r2SCAN run on Y2NiRhB2N2 [P-4m2] finished: convex hull distance ΔE_hull = 0.0 meV per atom, cohesive energy of the solid = 6.31 eV/atom, DOS(EF) = 0.32 per eV per atom, band-structure Sommerfeld coefficient γ_band = 6.08 mJ/(mol K²), crystal density = 6.77 g cm⁻³
r2SCAN run on Pd4Pt2Au [C2/m] finished: convex hull distance ΔE_hull = 25 meV per atom, cohesive energy of the solid = 4.49 eV/atom, DOS(EF) = 1.45 per eV per atom, band-structure Sommerfeld coefficient γ_band = 23.94 mJ/(mol K²), crystal density = 15.64 g cm⁻³, formation energy per atom including spin-orbit coupling = -0.044 eV/atom